{"compound": "β-tin(II) selenide", "space_group": "Cmcm", "system": "free carriers (electrons)", "method": "r²SCAN + SOC", "remark": "The undoped crystal's own electrons and holes change the coefficient by 10 μV/K or more up to 10¹⁹ per cm³ at 600 K and up to 10¹⁹ at 900 K, and the second set's often at heavier doping and lower temperature too. Those values, of which some even have their sign reversed, hang on the gap, and on giving electrons and holes the same relaxation time. r2SCAN usually makes a gap too narrow. HSE06 gives these bands a gap of 0.45 eV", "peak relaxation-time-normalized power factor at room temperature [×10¹⁰ W/(m K² s)]": 13, "peak relaxation-time-normalized power factor at 600 K [×10¹⁰ W/(m K² s)]": 47, "peak relaxation-time-normalized power factor at 900 K [×10¹⁰ W/(m K² s)]": 93}
{"compound": "platinum sesquisulfide", "space_group": "R-3m", "system": "holes", "method": "r²SCAN + SOC", "remark": "The undoped crystal's own electrons and holes change the coefficient by 10 μV/K or more up to 10²¹ per cm³ at 300 K, up to 10²¹ at 600 K and up to 10²¹ at 900 K, and the second set's often at heavier doping and lower temperature too. Those values hang on the overlap, and on giving electrons and holes the same relaxation time. r2SCAN can close a real gap. HSE06 gives these bands no gap", "peak relaxation-time-normalized power factor at room temperature [×10¹⁰ W/(m K² s)]": 1.3, "peak relaxation-time-normalized power factor at 600 K [×10¹⁰ W/(m K² s)]": 4.8, "peak relaxation-time-normalized power factor at 900 K [×10¹⁰ W/(m K² s)]": 9.8}
{"compound": "ZrCu₂Te₃", "space_group": "C2/m", "system": "free carriers (electrons)", "method": "HSE06 + SOC", "peak relaxation-time-normalized power factor at room temperature [×10¹⁰ W/(m K² s)]": 7.6, "peak relaxation-time-normalized power factor at 600 K [×10¹⁰ W/(m K² s)]": 18, "peak relaxation-time-normalized power factor at 900 K [×10¹⁰ W/(m K² s)]": 25}
{"compound": "Cu2In2TeS3", "space_group": "C2", "system": "electrons", "method": "r²SCAN + SOC", "remark": "The undoped crystal's own electrons and holes change the coefficient by 10 μV/K or more up to 10¹⁸ per cm³ at 600 K and up to 10¹⁹ at 900 K, and the second set's often at heavier doping and lower temperature too. Those values hang on the gap, and on giving electrons and holes the same relaxation time. r2SCAN usually makes a gap too narrow. HSE06 gives these bands a gap of 1.01 eV", "peak relaxation-time-normalized power factor at 900 K with S at least 100 μV K⁻¹ in absolute value [×10¹⁰ W/(m K² s)]": 5.6}
{"compound": "Ca4Ta2O9", "space_group": "P-3c1", "system": "holes", "method": "r²SCAN + SOC", "remark": "The holes are so heavy that they may hop rather than move in bands, which the calculation assumes", "peak relaxation-time-normalized power factor at room temperature [×10¹⁰ W/(m K² s)]": 4.5, "peak relaxation-time-normalized power factor at 600 K [×10¹⁰ W/(m K² s)]": 3.4}
{"compound": "VAg₃Se₃S", "space_group": "R3m", "system": "holes", "method": "r²SCAN + SOC", "remark": "The undoped crystal's own electrons and holes change the coefficient by 10 μV/K or more up to 10¹⁸ per cm³ at 600 K and up to 10¹⁹ at 900 K, and the second set's often at heavier doping and lower temperature too. Those values hang on the gap, and on giving electrons and holes the same relaxation time. r2SCAN usually makes a gap too narrow. HSE06 gives these bands a gap of 1.53 eV", "peak relaxation-time-normalized power factor at room temperature [×10¹⁰ W/(m K² s)]": 16, "peak relaxation-time-normalized power factor at 600 K [×10¹⁰ W/(m K² s)]": 40, "peak relaxation-time-normalized power factor at 900 K [×10¹⁰ W/(m K² s)]": 59}
{"compound": "Ge₃TeSe₂", "space_group": "P2₁/m", "system": "free carriers (electrons)", "method": "r²SCAN + SOC", "remark": "The undoped crystal's own electrons and holes change the coefficient by 10 μV/K or more up to 10¹⁸ per cm³ at 300 K, up to 10¹⁹ at 600 K and up to 10²⁰ at 900 K, and the second set's often at heavier doping and lower temperature too. Those values hang on the gap, and on giving electrons and holes the same relaxation time. r2SCAN usually makes a gap too narrow. HSE06 gives these bands a gap of 0.42 eV", "peak relaxation-time-normalized power factor at room temperature with S at least 100 μV K⁻¹ in absolute value [×10¹⁰ W/(m K² s)]": 6.0}
{"compound": "ErLiGe", "space_group": "P-62m", "system": "holes", "method": "r²SCAN + SOC", "remark": "The undoped crystal's own electrons and holes change the coefficient by 10 μV/K or more up to 10²⁰ per cm³ at 300 K, up to 10²⁰ at 600 K and up to 10²¹ at 900 K, and the second set's often at heavier doping and lower temperature too. Those values, of which some even have their sign reversed, hang on the overlap, and on giving electrons and holes the same relaxation time. r2SCAN can close a real gap. In the DFT code and without spin-orbit coupling, HSE06 gives these bands no gap", "peak relaxation-time-normalized power factor at room temperature [×10¹⁰ W/(m K² s)]": 8.6, "peak relaxation-time-normalized power factor at 600 K [×10¹⁰ W/(m K² s)]": 16, "peak relaxation-time-normalized power factor at 900 K [×10¹⁰ W/(m K² s)]": 30}
{"compound": "Ba₂S₃", "space_group": "I4₁md", "system": "holes", "method": "HSE06 + SOC", "peak relaxation-time-normalized power factor at room temperature [×10¹⁰ W/(m K² s)]": 14, "peak relaxation-time-normalized power factor at 600 K [×10¹⁰ W/(m K² s)]": 23, "peak relaxation-time-normalized power factor at 900 K [×10¹⁰ W/(m K² s)]": 26}
{"compound": "C10H16Li4N2O10", "space_group": "P-1", "system": "electrons", "method": "r²SCAN + SOC", "remark": "The electrons are so heavy that they may hop rather than move in bands, which the calculation assumes", "peak relaxation-time-normalized power factor at room temperature [×10¹⁰ W/(m K² s)]": 6.9, "peak relaxation-time-normalized power factor at 600 K [×10¹⁰ W/(m K² s)]": 5.6, "peak relaxation-time-normalized power factor at 900 K [×10¹⁰ W/(m K² s)]": 4.8}
{"compound": "ZnIn2Se4", "space_group": "I-4", "system": "electrons", "method": "HSE06 + SOC", "peak relaxation-time-normalized power factor at room temperature [×10¹⁰ W/(m K² s)]": 1.6, "peak relaxation-time-normalized power factor at 600 K [×10¹⁰ W/(m K² s)]": 4.2, "peak relaxation-time-normalized power factor at 900 K [×10¹⁰ W/(m K² s)]": 7.6}
{"compound": "Be₂ZnSe₃", "space_group": "Cc", "system": "holes", "method": "HSE06 + SOC", "peak relaxation-time-normalized power factor at room temperature [×10¹⁰ W/(m K² s)]": 7.2, "peak relaxation-time-normalized power factor at 600 K [×10¹⁰ W/(m K² s)]": 24, "peak relaxation-time-normalized power factor at 900 K [×10¹⁰ W/(m K² s)]": 47}